Simulation summary

Crystal; expt.; Method; Remark; Result
PdCu contact on α-Ga2O3 (0001); -; r²SCAN with HSE06 band edges; this method failed its lab check; "Schottky barrier Φ_n 1.90 eV; Schottky barrier Φ_p 2.73 eV"
Pm-3m RuAl(100) on I41/a SrAu2O4(101); -; r²SCAN+rVV10 with HSE06 band edges; this method failed a lab check: a barrier's change between two metals on one substrate; "Schottky barrier Φ_n 1.45 eV; Schottky barrier Φ_p 1.68 eV"
Os (0001)/AlN (10−10); -; r²SCAN+rVV10 with HSE06 band edges; -; Schottky barrier Φ_n 3.35 eV
Al contact on ZnSe (110); Al on ZnSe: Schottky barrier for electrons 0.74 eV (300 K, n-type), Schottky barrier for holes 1.94 eV (interface Fermi level above valence-band maximum); r²SCAN with HSE06 band edges; "this method failed a lab check: a barrier's change between two contacts on one III–V crystal; this method failed a lab check: a barrier's change between two nitrides or other such compounds on Si or Ge"; "Schottky barrier Φ_n 0.43 eV; Schottky barrier Φ_p 1.86 eV"
RhTe2/single-layer SnSe contact; -; r²SCAN+rVV10 with HSE06 band edges; this method failed a lab check: a barrier's change between two contacts, against spectra; "Schottky barrier Φ_n 1.31 eV; Schottky barrier Φ_p 0.236 eV"
monoclinic Ba2ZnO3 (001) with a L10 MnPt (001) overlayer; -; r²SCAN+rVV10 with HSE06 band edges; this method failed a lab check: a barrier's change between two metals on one substrate; "Schottky barrier Φ_n 2.40 eV; Schottky barrier Φ_p 2.07 eV"
Zr5Si3 contact on Si (110), with P segregation; -; r²SCAN with HSE06 band edges; this method failed its lab check; "Schottky barrier Φ_n 0.30 eV; Schottky barrier Φ_p 0.82 eV"
P-3m1 Co2AlSi2(0001) on C2/c BiVO4(11-1); -; r²SCAN+rVV10 with HSE06 band edges; this method failed a lab check: a barrier's change between two metals on one substrate; "Schottky barrier Φ_n 0.751 eV; Schottky barrier Φ_p 2.39 eV"
ScGa on c-BN(110); -; r²SCAN with HSE06 band edges; this method failed its lab check; "Schottky barrier Φ_n 3.04 eV; Schottky barrier Φ_p 2.74 eV"
trigonal HfS2 (0001) with a cubic TiC (100) overlayer; -; r²SCAN+rVV10 with HSE06 band edges; this method failed a lab check: a barrier's change between two metals on one substrate; "Schottky barrier Φ_n 0.25 eV; Schottky barrier Φ_p 1.60 eV"
Al contact on GaAs (100); Al on GaAs: Schottky barrier for electrons 0.804 eV (single crystal, film, (100) face, MBE (4x6) or c(8x2) surface, IV), Schottky barrier for holes 0.61 eV (single crystal, (100) face, p-type, I-V); r²SCAN with HSE06 band edges; "this method failed a lab check: a barrier's change between two contacts on one III–V crystal; this method failed a lab check: a barrier's change between two nitrides or other such compounds on Si or Ge"; "Schottky barrier Φ_n 0.588 eV; Schottky barrier Φ_p 0.637 eV"
trigonal MgBr2 (0001) with a hexagonal FeSn (0001) overlayer; -; r²SCAN+rVV10 with HSE06 band edges; this method failed a lab check: a barrier's change between two metals on one substrate; "Schottky barrier Φ_n 1.99 eV; Schottky barrier Φ_p 3.47 eV"
Pt2Si contact on Si (100), with C segregation; -; r²SCAN with HSE06 band edges; this method failed its lab check; "Schottky barrier Φ_n 0.58 eV; Schottky barrier Φ_p 0.54 eV"
Au3In contact on 6H-SiC (000-1); -; r²SCAN with HSE06 band edges; this method failed its lab check; "Schottky barrier Φ_n 2.03 eV; Schottky barrier Φ_p 0.88 eV"
tetragonal LaCuOS (101) with an orthorhombic ZrSi (010) overlayer; -; r²SCAN+rVV10 with HSE06 band edges; this method failed a lab check: a barrier's change between two metals on one substrate; "Schottky barrier Φ_n 1.34 eV; Schottky barrier Φ_p 1.52 eV"
W(110) on ZnGa2O4(001) (spinel structure); -; r²SCAN+rVV10 with HSE06 band edges; -; Schottky barrier Φ_n 0.81 eV